Simulation summary

We ran r2SCAN on La3Zn (P4/mmm) and found that its shear modulus is 22.3 GPa, its Young's modulus is 54.9 GPa, its Poisson ratio is 0.23, its density is 6.17 g/cm³, its hydrostatic bulk modulus is 33.6 GPa and its universal anisotropy index is 0.59.

We ran r2SCAN on Sc3Hf2TiN6 (C2/m) and found that its shear modulus is 185 GPa, its Young's modulus is 443 GPa, its Poisson ratio is 0.20, its density is 7.76 g/cm³, its hydrostatic bulk modulus is 244 GPa and its universal anisotropy index is 0.01.

We ran r2SCAN on Y2Co3Ru3B4 (P6/mmm) and found that its shear modulus is 123 GPa and its Young's modulus is 311 GPa.

We ran r2SCAN on TaNbNiP (P2_1/m) and found that its shear modulus is 125 GPa, its Young's modulus is 318 GPa, its Poisson ratio is 0.28, its density is 10.5 g/cm³, its hydrostatic bulk modulus is 236 GPa and its universal anisotropy index is 0.27.